[SevenNet-0 (machine-learned potential)] Pb3Cd3SeS2Te3 [Cm]: unit cell volume = 673.2 Å³, number of formula units Z = 2
[LDA] Cd5SSeTe3 [R3m]: unit cell volume (hexagonal axes) = 911.9 Å³, number of formula units Z = 3